Crystal & Space group & Case & Theory & Remark & Result \\
\hline
Si₂Te₃ & P-31m, #162 & temp. 300 K & r2SCAN+rVV10 & - & lattice thermal conductivity within one 100 nm grain (a) 3.0 W/(m K); lattice thermal conductivity within one 100 nm grain (b) 3.0 W/(m K); lattice thermal conductivity within one 100 nm grain (c) 0.59 W/(m K) \\
ordered Hg₀.₅Zn₀.₅Te & P-4m2, #115 & hydrogen interstitial defect & r2SCAN+rVV10 with HSE06 band edges & further charges may be stable & transition level above valence band (+1/-1) 0.87 eV; transition level below conduction band (+1/-1) 0.10 eV \\
Ca₂Ir₂ZnAl & Ibam, #72 & 193Ir Mössbauer spectrum & r2SCAN meta-GGA & - & isomer shift against Ir metal (Ir) 1.59 mm/s \\
GaCr₂V₂S₈ & Imm2, #44 & - & r2SCAN meta-GGA & - & energy above hull 13 meV/atom; cohesive energy 4.34 eV/atom; density 3.69 g/cm³ \\
RbDyS₂ & R-3m, #166 & dysprosium-on-rubidium antisite, defect formation energy minimized over growth conditions & r2SCAN+rVV10 with HSE06 band edges & further charges may be stable & formation energy with Fermi level in mid gap -0.21 eV \\
TaCu₂Zn₃ & P4/mmm, #123 & - & r2SCAN meta-GGA & - & colour CIELAB (L*) 76; colour CIELAB (a*) 1; colour CIELAB (b*) 4; colour CIELAB (C*) 4 \\
In₄Se₃ & Pnnm, #58 & (010) face & RPBE & relaxed again to a b axis 10% longer than its try's & adsorption energy of H by RPBE 1.04 eV \\
LaZr4N6 & Cmcm & - & r2SCAN meta-GGA & - & resistivity times mean free path along worst axis 104 ×10⁻¹⁶ Ω m² \\
NbWS₄ & Pmmn, #59 & - & rev-vdW-DF2 & - & barrier to sliding 2.19 meV/Å²; barrier to sliding, at the harder gap if there are two 2.19 meV/Å² \\
Sc₄PtCu₂Zn & R-3m, #166 & - & r2SCAN meta-GGA & - & interband ε2 (3 eV) 7.4; interband ε2 (5 eV) 10 \\
Cs₂Sn₂O₃ & Pnma, #62 & temp. 300 K & r2SCAN+rVV10 & - & frequency below which heat is carried (50%) 28 cm-1; frequency below which heat is carried (90%) 203 cm-1 \\
NaAgYInI₆ & R3, #146 & -2% equibiaxial strain in (0001) & DFT (PBEsol) & - & lowest optical phonon at the zone centre (negative if imaginary) 23.95 cm⁻¹ \\
FePt₅Sb & P4/mmm, #123 & - & r2SCAN meta-GGA & - & resistivity times mean free path along worst axis 55.7 ×10⁻¹⁶ Ω m² \\
film of CuZn (110) on Sr-ended SrHfO₃ (101) & - & - & r2SCAN+rVV10 & this method failed a lab check: a work of adhesion's change between two substrates & work of separation 1.22 J/m²; work of adhesion (at most twice the metal's surface energy) 1.22 J/m²; contact angle 104 degrees \\
TiVO₃ & R3c, #161 & (0001) face & r2SCAN meta-GGA & may be polar & surface energy 1.71 J/m2 \\
SrCoGe2O6 & C2/c & (001) surface, 10.5 Å film & HSE06 hybrid DFT & - & surface electron affinity 2.49 eV \\